When triclinic In₄Sn₃O₁₂ (space group P1) is calculated with r²SCAN, the elastic constant (C11) is 245 GPa, the elastic constant (C12) is 152 GPa, the elastic constant (C13) is 144 GPa, the elastic constant (C22) is 254 GPa, the elastic constant (C23) is 140 GPa and the elastic constant (C33) is 275 GPa.
We ran r²SCAN on monoclinic W₂ReRh₃ (space group P2₁/m) and found that its formation energy is -0.19 eV/atom.
When tetragonal Ca₄Ag₂O (space group I4/mmm) is calculated with r²SCAN, the mean Bader charge (Ca) is 1.35 e, the mean Bader charge (Ag) is -1.91 e and the mean Bader charge (O) is -1.57 e.
When tetragonal PdZn₃ (space group I4/mmm) is calculated with HSE06, the calculated band gap is 0.00 eV.
When Y2MgAu3 (space group P-3m1) is calculated with r²SCAN, the states at Fermi level with spin-orbit coupling is 0.44 per eV per atom.
When tetragonal KTl₂Cu₂F₇ (space group I4/mmm) is calculated with r²SCAN+U, the largest spin moment within a sphere is 0.79 μB.
We ran r²SCAN on tetragonal CaCd₄O₅ (space group I4/m) and found that its field gradient Vzz (Ca) is -0.59 ×10²¹ V/m², its field gradient's asymmetry (Ca) is 0.00, its quadrupole coupling size (Ca) is 0.584 MHz, its highest NQR line (Ca) is 0.125 MHz, its field gradient Vzz (Cd) is -1.58 ×10²¹ V/m² and its field gradient's asymmetry (Cd) is 0.31.
When B2 YbZn (space group Pm3̄m) is calculated with r²SCAN, the calculated band gap with spin-orbit coupling is 0.00 eV.
We ran PBEsol+DMFT on PtPdSi (space group Pnma) and found that its largest lasting moment of a d shell in the paramagnet is 0.010 μB, its largest instantaneous moment of a d shell is 0.730 μB and its mass enhancement of the quasiparticles is 1.011.
When a Bi dopant on a Ge site (Bi_Ge) in hexagonal Ni₂Ge (dinickel germanide) (space group P6₃/mmc) (1 of 12 replaced) is calculated with r²SCAN, the substitution energy is 2.28 eV.
We ran r²SCAN+rVV10 shifted to the HSE06 gap on triclinic C₁₃H₁₃BrN₂O₄ (space group P1̄) and found that its onset of direct absorption at 1 per μm is 3.05 eV, its calculated onset above band gap is 0.04 eV, its onset of direct absorption at 10 per μm is 3.86 eV, its direct absorption at 589 nm is 0.00 per μm and its efficiency of an ideal solar cell 0.5 μm thick by direct absorption is 1.9 %.
When trigonal La₃YS₆ (space group P3m1) (biaxially strained by -1.5% in the (112̄0) plane, cell otherwise fixed) is calculated with r²SCAN (remark: without LO-TO splitting), the highest zone-center phonon is 299 cm-1.